Calculated properties

Co₂Al₅ (space group #194), dilute Fe impurity
functional: r2SCAN
remark: it replaces Co; with a chemical potential of -1.24 eV for the replaced atom
solution enthalpy referenced to the pure solute element: -0.49 eV

beta-ZrSi (space group Cmcm), dilute As solute
functional: r2SCAN
remark: it replaces Si; with a chemical potential of -1.24 eV for the replaced atom
solution enthalpy referenced to the pure solute element: -0.91 eV

ScPtZn (space group #63), dilute Al impurity
functional: r2SCAN
remark: it replaces Zn; with a chemical potential of -0.41 eV for the replaced atom
solution enthalpy referenced to the pure solute element: -0.85 eV

Pd3B (space group Pnma), dilute Cu solute
functional: r2SCAN
remark: it replaces Pd; with a chemical potential of -0.23 eV for the replaced atom
solution enthalpy referenced to the pure solute element: 0.15 eV

ZrCu₄Ag (space group #216), dilute Fe impurity
functional: r2SCAN
remark: it replaces Cu; with a chemical potential of -0.18 eV for the replaced atom
solution enthalpy referenced to the pure solute element: 0.54 eV